DFT results

With r2SCAN, we obtain for orthorhombic Ge2 O5 Sr1 [Cmce] (at 300 K) a frequency ω at which the normalized cumulative κL reaches 50% of 85 cm⁻¹ and a frequency ω at which the normalized cumulative κL reaches 90% of 369 cm⁻¹.
With r2SCAN, we obtain for rhombohedral Bi1 La1 O6 Sr2 [R-3] a √⟨u²⟩ per Cartesian component for Sr at 298 K of 0.105 Å, a √⟨u²⟩ per Cartesian component for La at 298 K of 0.076 Å, a √⟨u²⟩ per Cartesian component for Bi at 298 K of 0.063 Å and a √⟨u²⟩ per Cartesian component for O at 298 K of 0.115 Å.